Simulation summary

Compound & Symmetry & Theory & Remark & Total spin moment [μB per formula unit] \\
\hline
V$_{2}$Sn$_{2}$S$_{7}$Se & P3m1, no. 156 & r2SCAN & another spin order may be lower & 2.11 \\
Na4IrO4 & I4/m & PW91 & other calculations of this phase find no net moment & 3.00 \\
TiGe$_{6}$NbMoF$_{24}$ & C2/c, no. 15 & r²SCAN+U+rVV10 & the magnetic order is undecided & 3.00 \\
BaPd3Sn2 & P6mm & r2SCAN & - & 0.00 \\
Ni(ClO2)2Cl2 & C2/m & r²SCAN+U & - & 0.00 \\
cadmium metasilicate & R-3, no. 148 & r2SCAN & - & 0.00 \\
CoIrZnAl & F-43m & r2SCAN & - & 0.00 \\
PdFeTe2Se2 & P2/m & PBEsol & another spin order may be lower & 0.82 \\
Sr2LuFeO6 & Fm-3m & r2SCAN & not the ground state & 3.0 \\
GdPtAl4Ge2 & C2/m & r2SCAN & another spin order may be lower & 7.06 \\
yttrium(III) selenide & Fddd, no. 70 & HSE06 & - & 0.00 \\
Eu2ZnSe3 & I4/mmm & rev-vdW-DF2 & another spin order may be lower & 13.52 \\
SrTe$_{3}$O$_{8}$ & P4$_{2}$/m, no. 84 & r2SCAN & - & 0.00 \\
FeRuCoNi & Fmmm, no. 69 & HSE06 & another spin order may be lower & 7.2 \\
Li$_{2}$LuScCO$_{2}$ & P2$_{1}$/m, no. 11 & r2SCAN & - & 0.00 \\
Fe$_{2}$PtPdNi$_{4}$ & P4/mmm, no. 123 & PBEsol+SOC & another spin order may be lower & 9.31 \\
Zr$_{2}$AsN & P6$_{3}$/mmc, no. 194 & r2SCAN & - & 0.00 \\
Ti7NbO16 & Immm & r²SCANh & - & 0.38 \\
Mo$_{3}$Mn$_{3}$B$_{4}$ & Pm, no. 6 & PBE & - & 0.00 \\
ZrNiGa$_{2}$ & Cmcm, no. 63 & r2SCAN & - & 0.00 \\
MnPd$_{6}$Au$_{12}$ & R-3, no. 148 & r2SCAN & - & 0.00 \\
Cs2As3 & Fmmm & r²SCAN+rVV10 & - & 0.00 \\
Ir$_{2}$Co$_{3}$ & Immm, no. 71 & LDA & another spin order may be lower & 4.34 \\
Zr$_{7}$C$_{6}$ & R-3, no. 148 & r2SCAN & - & 0.00 \\
InPb$_{2}$Sb & I-42d, no. 122 & r²SCAN+rVV10 & - & 0.00 \\
WRh & Pmma & r2SCAN & - & 0.00 \\
CrNi$_{5}$ & P-62m, no. 189 & PBEsol+SOC & - & 1.67 \\
HoPd2Si2 & I4/mmm & r2SCAN & 4f moments left out & 0.00 \\
lithium orthoplumbate & C2/c, no. 15 & r2SCAN & - & 0.00 \\
MnRhAs & P-62m, no. 189 & r2SCAN & - & 0.00 \\
Fe$_{3}$Sb & Pm-3m, no. 221 & PBE & - & 7.53 \\
tetragonal rutile vanadium dioxide & - & AM05 & - & 0.99 \\